Computed values

We ran r²SCAN+rVV10 on Ba₃CaU₂S₉ [P3̄m1, No. 164] and found that its total magnetic moment per formula unit is 0.00 μB.
We ran r²SCAN+rVV10 on TiMnInC [P63mc] (remark: another spin order may be lower) and found that its total magnetic moment per formula unit is 3.17 μB.
When stannite Cu2ZnSiS4 [I-42m] is calculated with DFT (r2SCAN), the total magnetic moment per formula unit is 0.00 μB.
When Li₂WCr₃O₈ [Cmc2₁, No. 36] is calculated with DFT (r2SCAN) (remark: another spin order may be lower), the total magnetic moment per formula unit is 2.00 μB.
When SrNiO₃ [C2/c, No. 15] is calculated with r²SCAN+U+rVV10, the total magnetic moment per formula unit is 0.00 μB.
When Na4MgFe3F12 [Im-3m] is calculated with DFT (r2SCAN) (remark: another spin order may be lower), the total magnetic moment per formula unit is 12.0 μB.
We ran r²SCAN+rVV10 on Ti₃TlN [Pm3̄m, No. 221] and found that its total magnetic moment per formula unit is 0.00 μB.
When Sc₂CF₂ [P3̄m1, No. 164] is calculated with DFT (r2SCAN), the total magnetic moment per formula unit is 0.00 μB.
We ran DFT (r2SCAN) on LiTi₃O₄ [Amm2, No. 38] and found that its total magnetic moment per formula unit is 0.00 μB.
When CrSn2 [P6422] is calculated with hybrid DFT (HSE06) (remark: not the ground state), the total magnetic moment per formula unit is 3.74 μB.
When ThHfO4 [I41/a] is calculated with DFT (r2SCAN), the total magnetic moment per formula unit is 0.00 μB.
When Mn₃Sn [P6₃/mmc, No. 194] is calculated with SCAN+rVV10 (remark: other calculations of this phase find no net moment), the total magnetic moment per formula unit is 5.69 μB.
We ran optB88-vdW on NbCo2 [Immm] and found that its total magnetic moment per formula unit is 1.53 μB.
We ran r²SCAN+rVV10 on AgBiTeSe [F4̄3m, No. 216] and found that its total magnetic moment per formula unit is 0.00 μB.
When Ag3MnFe2O6 [P-3m1] is calculated with PBE+U, the total magnetic moment per formula unit is 0.00 μB.
We ran DFT-PBEsol on LiLaTc₂O₆ [Pmc2₁, No. 26] and found that its total magnetic moment per formula unit is 0.00 μB.